compound; symmetry; theory; magnetic moment [μB per formula unit]
MnRhAuAl2; I4mm; r²SCAN; 0.00
orthorhombic O4V2Zr; Cmmm, no. 65; r2SCAN+U; 0.00